Simulation summary

| formula | space group | functional | result |
|---|---|---|---|
| Mg10AlAs | Amm2 | PBEsol | conventional cell volume 508.9 Å³; number of formula units Z 2; volume per atom 21.20 Å³ |
| Pb₂AlNbO₆ | P4/mmm, no. 123 | MACE-MPA-0 (machine-learned potential) | conventional cell volume (Z = 1) 128.1 Å³ |